Computed values

Zr6Ru5Pd (Immm, No. 71) | r²SCAN | ε2^inter(0.5 eV): 83 | ε2^inter(0.75 eV): 53 | ε2^inter(1 eV): 35 | ε2^inter(1.25 eV): 28 | ε2^inter(1.5 eV): 23 | ε2^inter(2 eV): 18
Cs2KUTe4 (P2/m, No. 10) | r²SCAN+rVV10 | average volume per atom: 43 Å³ per atom